At the r²SCAN+U ΔSCF, scaled to measurement level, rhombohedral Y₁₄H₃O₁₄F₁₁ [R3, rhombohedral] (site: Y1) shows a Ce³⁺ 4f→5d_1 excitation energy of 2.85 eV.